Calculated properties

Within r2SCAN meta-GGA, cubic cobalt diselenide (CoSe2) (Pa-3) is found to have an isochoric molar heat capacity at 50 K of 15.6 J/(mol K), an isochoric molar heat capacity at 100 K of 44.7 J/(mol K), an isochoric molar heat capacity at 200 K of 65.1 J/(mol K), an isochoric molar heat capacity at 298 K of 70.2 J/(mol K), an isochoric molar heat capacity at 600 K of 73.5 J/(mol K) and an isochoric molar heat capacity at 1000 K of 74.4 J/(mol K). Measurements on it find a heat capacity of 75.6 J/(mol K) (298.15 K, extrapolated from heat capacity measurements).

PuCu6Al6 (Immm) was studied in r2SCAN meta-GGA, where its convex hull distance ΔE_hull equals 0.0 meV/atom, its cohesive energy equals 4.04 eV/atom, its density of states at the Fermi energy equals 0.35 per eV per atom, its bare electronic specific heat coefficient γ equals 10.8 mJ/(mol K²), its density equals 7.00 g/cm3 and its formation energy E_f calculated with spin–orbit coupling (SOC) equals -0.340 eV/atom.

Within r2SCAN+rVV10, rock-salt NaBr (Fm-3m) is found to have a 50 K vibrational entropy of 12.2 J/(mol K), a 100 K vibrational entropy of 33.8 J/(mol K), a 200 K vibrational entropy of 63.8 J/(mol K), a 298 K vibrational entropy of 82.8 J/(mol K), a 600 K vibrational entropy of 117.2 J/(mol K) and a 1000 K vibrational entropy of 142.6 J/(mol K). In experiments on it, the standard entropy is 87 J/(mol K) (cubic, 298 K).

Within r2SCAN, harmonic, zinc-blende magnesium monoxide (MgO) is found to have an ω_upper/ω_lower of the lowest phonon gap (r2SCAN, 1 if none) of 1.02, a r2SCAN-calculated energy of zero-point motion of 75.7 meV/atom and a S_vib(298 K, r2SCAN) of 29.0 J/(mol K). Measurements on MgO (periclase) find a standard entropy of 6.44 cal/(mol K) (single crystal, 298.15 K, macrocrystal).